formula & symmetry & case & functional & result & expt. \\
\hline
WC-type molybdenum monocarbide & - & biaxially strained by +2% in the (0001) plane, cell otherwise fixed & AM05 & density of states N(E) averaged over approximately E_F ± 0.2 eV 0.221 states/eV per atom; average electron speed at the Fermi level 5.609 10⁵ m/s; elastic strain energy 20.41 meV per atom; avg. in-plane stress (+ = tension) 15.99 GPa & - \\
cerium tetraboride (CeB4) & P4/mbm & - & vdW-DF-cx & cell parameter a 7.162 Å; unit-cell parameter c 4.061 Å & a = 7.205, c = 4.091 Å (tetragonal) \\
rock-salt MgSe & Fm-3m & no spin & r²SCAN & calculated E_g^dir 3.43 eV & MgSe (zinc blende, F-43m): band gap = 4.05 eV (300 K) \\
CaIr2As2 & I4/mmm & - & AM05 & density of states N(E) averaged over approximately E_F ± 0.2 eV 0.405 states/eV per atom & - \\